Computed values

* rhombohedral Ti3O (R-3c), start: r²SCAN: G₀W₀@r²SCAN G0W0 electron lifetime at 2 eV 3.7 fs, G0W0 electron inelastic mean free path at 2 eV 0.8 nm, G0W0 quasiparticle lifetime of holes 2 eV below the Fermi level 3.3 fs, G0W0 hole inelastic mean free path at 2 eV 0.6 nm, G0W0 electron inelastic mean free path at 5 eV 0.4 nm